## TiPt4Al3 (I4/mmm)
r²SCAN results
density of states within about 0.2 eV of the Fermi energy: 0.420 states/eV per atom